Computed values

r2SCAN gives Co1 Ga1 Ni1 Sc2 in Imm2, #44 a net magnetic moment μ of 0.00 μ_B/atom. r2SCAN gives Ba2Ti6O13 in C2/m an E_form of -3.36 eV/atom. r2SCAN+SOC predicts that Se1 Te3 Zn4 in P-43m, #215 has a spin-orbit split-off energy of 0.77 eV, a spin splitting of the valence band of 0.00 meV and a spin splitting ΔCB of 0.00 meV. r2SCAN+rVV10 predicts that In(101) on WB(112) (α-MoB structure) has an interface separation energy of 1.82 J/m2, an adhesion work (no more than twice the surface energy of the metal) of 1.03 J/m2, a Young–Dupré contact angle of 0 degrees and an interfacial distance of 2.09 Å. r2SCAN predicts that Al2 Si1 U1 in P4/mmm, #123 has a magnitude of the spin contribution to the uranium magnetic moment in the presence of SOC of 1.83 Bohr magnetons. r2SCAN predicts that Co1 In1 Y3 in P-1, #2 has a single-crystal elastic constant C44 of 31.6 GPa, a single-crystal elastic constant C55 of 21.9 GPa, a single-crystal elastic constant C66 of 25.0 GPa, a single-crystal elastic constant C14 of -4.6 GPa, a single-crystal elastic constant C15 of 0.2 GPa and a single-crystal elastic constant C16 of 1.9 GPa. the study of adsorption in HSE06 (starting from r2SCAN's structures) gives a (110) slab of Pt2 Ti1 in Immm, #71 a ΔE_O* (HSE06) of -0.074 eV. r2SCAN+U predicts that Fe4 O9 P2 in P21/c, #14 has a spin splitting between the valence band edges of 0.43 eV and an absolute difference between majority- and minority-spin CBM energies of 0.05 eV. r2SCAN+rVV10 predicts that BaSr3Pd in Cmmm has a colour parameter L* of 82, a CIELAB red-green coordinate a* of -2, a b* value of 14 and a CIELAB chroma C* of 14. r2SCAN gives Cu1 O6 Ru1 Ta1 in P42nm, #102 a hull distance of 42 meV/atom, an atomisation energy per atom of 5.66 eV/atom, a ρ of 7.49 g/cc and an energy of formation including the spin-orbit interaction of -1.745 eV/atom. r2SCAN predicts that Fe6GaB2 in Immm has an average volume per atom of 10.4 Å3/atom. mBEEF predicts that Ag2 In1 Mg2 in P4/mbm, #127 has a theoretical band gap of 0.00 eV. r2SCAN+U predicts that Mn1 O7 P2 in P-1, #2 has a valence band effective density of states Nv at 300 K of 2.7e+20 cm⁻³, an energy offset ΔE to the next same-spin valence band of 0.01 eV and an absolute VBM↑–VBM↓ separation of 0.10 eV. r2SCAN gives the Ga 2p core level of zinc-blende GaSb in F-43m (reference: gallium, in space group 64) a binding energy EB (E_VBM = 0) of 1116.82 eV, a core-level binding energy shift of 0.42 eV, an initial-state BE shift of 0.04 eV and a final-state contribution to the CLS of 0.38 eV. r2SCAN predicts that Co4Rh5 in I4/mmm has a DOS at the Fermi level of 0.80 per eV per atom. r2SCAN+rVV10 predicts that C9H8OS in P212121, #19 has a m*h,b of 2.7 m₀, a hole mass parallel to the c-axis of 12 m₀ and a mh* (∥ a) of 27 m₀. r2SCAN gives Ag2 Cu1 Pd3 in Cmmm, #65 an electric field gradient Vzz at Cu of -1.25 ×10²¹ V/m², a (Vxx − Vyy)/Vzz at the Cu site of 0.13, a magnitude of CQ(Cu) of 6.66 MHz and a Cu NQR frequency ν_NQR (highest line) of 3.34 MHz. r2SCAN predicts that Ca6 Ga1 Zn1 in I4/mmm, #139 has a DOS at the Fermi level of 0.66 per eV per atom. r2SCAN predicts that Ge1 Ru2 Ta1 in I4/mmm, #139 has an optical reflectivity R at 450 nm of 54 %, an optical reflectivity R at 550 nm of 51 %, an optical reflectivity R at 633 nm of 50 % and an optical reflectivity R at 650 nm of 50 %. r2SCAN gives the 189Os Mössbauer resonance in Cs1 O5 Os1 Sr2 in Immm, #71 an Os isomer shift relative to a ¹⁸⁹Ir source of 0.12 mm/s. HISS predicts that Zr_Ta (site 2 of 3) in C4 Nb3 Ta3 W2 in P3m1, #156 (1-in-12 replacement) has a DOS near EF (about ±0.4 eV) of 0.263 states/eV per atom. r2SCAN gives Co2B in I4/mcm an ωp of 4.23 eV, a root-mean-square Fermi velocity of 3.80 ×10⁵ m/s, an electrical resistivity times electron MFP of 12.6 ×10⁻¹⁶ Ω m², a lowest Drude plasma frequency of 3.87 eV, a maximum plasma energy ħω_p of 4.39 eV and a resistivity–mean free path product along the best axis of 11.3 ×10⁻¹⁶ Ω m². r2SCAN+U+rVV10 gives CrO(PO4) in P4/n a theoretical band gap of 1.81 eV. Measurements on MoS2 (P63/mmc) find a longitudinal speed of sound of 3.9 km/s (molybdenite), a transverse speed of sound of 1.85 km/s (molybdenite) and a Debye temperature of 290 K (calorimetric, fit at T near theta/2). r2SCAN+rVV10 predicts that 2H-MoS2 in P63/mmc, #194 has a Pugh's ratio B/G of 1.46, a longitudinal acoustic velocity of 4.75 km s⁻¹, a sound velocity vT (shear mode) of 2.84 km s⁻¹, an average sound speed v_avg of 3.14 km s⁻¹, a T_Debye of 356 K and a minimal lattice thermal conductivity (k_min) of 0.84 W/mK.